DFT results

When the nickel cobalt oxide NiCoO2 in R-3m, no. 166 is calculated with vdW-DF, the unit-cell volume (hexagonal axes, Z = 3) is 122.8 Å³. When Al2PAs in R3m, no. 160 is calculated with r2SCAN+D3(BJ), the unit cell volume (hexagonal axes) is 257.5 Å³, the number of atoms in the cell is 12 and the volume per atom is 21.46 Å³. We ran HSE06 on the Sc-Rh-Pt compound ScRhPt2 in P4/mmm, no. 123 and found that its volume of the conventional unit cell (Z = 1) is 61.04 Å³. When the mercury zinc sulfide HgZn2S3 in Imm2, no. 44 is calculated with r²SCAN, the volume of the unit cell (Z = 2) is 257.7 Å³. When RuKTeO6 in P312, no. 149 is calculated with r²SCAN (remark: not the ground state), the volume of the conventional unit cell (Z = 1) is 139.6 Å³. We ran r²SCAN on Cs2TeBrF6 in Fm-3m and found that its unit cell volume is 987.4 Å³ and its number of formula units Z is 4. When wurtzite InAs in P63mc, no. 186 is calculated with r²SCAN, the unit cell volume (Z = 2) is 114.0 Å³. We ran PBE+D3 on the Au-In compound AuIn in Cmmm, no. 65 and found that its volume of the conventional unit cell is 83.65 Å³ and its number of formula units Z is 2. We ran r²SCAN on the cobalt manganese selenide CoMnSe2 in R3m, no. 160 and found that its cell volume V (hexagonal axes) is 275.5 Å³, its number of atoms in the cell is 12 and its volume per atom is 22.96 Å³. We ran r²SCAN on the calcium iron oxide Ca3Fe2O6 in I4/mmm, no. 139 and found that its unit cell volume (22 atoms) is 271.3 Å³. When the tantalum carbide TaC in F-43m, no. 216 is calculated with MS2, the unit cell volume is 110.7 Å³, the number of formula units Z is 4 and the volume per atom is 13.84 Å³. When LaAuCd in P-62m is calculated with r²SCAN, the unit cell volume (Z = 3) is 226.9 Å³ and the volume per atom is 25.21 Å³.